First-principles data

[WC] ordered NbRhAs0.75P0.25 (No. 6) (remark: doubtful: it includes the strain energy of another functional's geometry): enthalpy of formation = -0.68 eV atom⁻¹
[r2SCAN+U] NiHf2O5 (P21/c): enthalpy of formation = -3.18 eV atom⁻¹
[r2SCAN+rVV10] C20H26O16Zn2 (No. 2): enthalpy of formation = -0.65 eV atom⁻¹
[r2SCAN] ordered Ti2Mg0.75Cd0.25 (No. 12): enthalpy of formation = -0.02 eV atom⁻¹
[r2SCAN] ordered Ba0.75Ca0.25CeP2 (No. 166): enthalpy of formation = -1.45 eV atom⁻¹
[r2SCAN] PuMgLi2O4 (No. 119): enthalpy of formation = -2.73 eV atom⁻¹
[PET-OMAD-S (machine-learned potential)] Ta3HfSi2C6 (No. 156): enthalpy of formation = 0.01 eV atom⁻¹
[LDA] ZnRbSb (No. 216): enthalpy of formation = -0.05 eV atom⁻¹
[r2SCAN+U+rVV10] Rb2AgFeBr6 (Fm-3m): enthalpy of formation = -1.18 eV atom⁻¹
[r2SCAN] In3S4 (No. 227): enthalpy of formation = -0.68 eV atom⁻¹
[r2SCAN] chalcopyrite CdSnAs2 (I-42d): enthalpy of formation = -0.20 eV atom⁻¹; vs expt.: formation enthalpy -60.7 kJ/mol
[HSE06] Ag4RhCu (I422): enthalpy of formation = 0.24 eV atom⁻¹
[r2SCAN+rVV10] potassium triselenide (No. 36): enthalpy of formation = -0.96 eV atom⁻¹
[r2SCAN+U] AgCoSe2O8 (No. 12): enthalpy of formation = -0.79 eV atom⁻¹
[PET-OMat-S (machine-learned potential)] ordered Ag2Te0.5Se1.5S (No. 8): enthalpy of formation = -0.01 eV atom⁻¹
[r2SCAN+rVV10] BaH2S8 (No. 2): enthalpy of formation = -0.45 eV atom⁻¹
[r2SCAN+rVV10] ZrSnS4 (C2/m): enthalpy of formation = -1.09 eV atom⁻¹
[r2SCAN] Zn3AuRh2Zr3 (No. 189): enthalpy of formation = -0.65 eV atom⁻¹
[r2SCAN+rVV10] (H3O)2SnF6·2H2O (No. 14): enthalpy of formation = -1.62 eV atom⁻¹
[optB88-vdW] ZnBa4 (No. 87): enthalpy of formation = -0.15 eV atom⁻¹
[r2SCAN] ZnNi6Co (No. 123): enthalpy of formation = -0.07 eV atom⁻¹
[r2SCAN+D3(BJ)-ATM] orthorhombic zinc germanium nitride (remark: doubtful: it includes the strain energy of another functional's geometry): enthalpy of formation = -0.37 eV atom⁻¹
[PET-OMat-S (machine-learned potential)] Cr3ZrHf2N6 (No. 189): enthalpy of formation = -0.84 eV atom⁻¹
[r2SCAN] Pt3Ni2Co3 (No. 71): enthalpy of formation = -0.10 eV atom⁻¹
[revPBE+D3] LiMnPO4 (Pnma) (remark: D3 may have made this false): enthalpy of formation = -2.14 eV atom⁻¹
[PBEsol] AlGaCaSe3Te (No. 1): enthalpy of formation = -0.93 eV atom⁻¹
[r2SCAN+rVV10] Bi2Te (No. 164): enthalpy of formation = -0.15 eV atom⁻¹
[HSE06] Zn6GaZrTiO4N5 (Cc): enthalpy of formation = -1.14 eV atom⁻¹
[r2SCAN] Cu9SrGe4 (No. 140): enthalpy of formation = -0.17 eV atom⁻¹
[PBEsol] AuSe (C2/m): enthalpy of formation = -0.06 eV atom⁻¹; vs expt.: formation enthalpy -9.008 kJ/mol
[r2SCAN+U] VxSn1−xO2 (x = 0.625) (No. 65), random solid solution (remark: The cell didn't keep the structure that is given, since the atoms of one kind of site moved 0.21 Å together, so its values are those of a distorted form): enthalpy of formation = -2.24 eV atom⁻¹
[r2SCAN] In3Cu2NiZr2Sc (No. 38): enthalpy of formation = -0.41 eV atom⁻¹